Simulation summary

Formula; Functional; N quadrupolar coupling constant CQ (absolute value) [MHz]; Maximum nitrogen nuclear quadrupole resonance (NQR) frequency [MHz]
rhombohedral acetamide (C2H5NO); r2SCAN+rVV10; 2.68; 2.28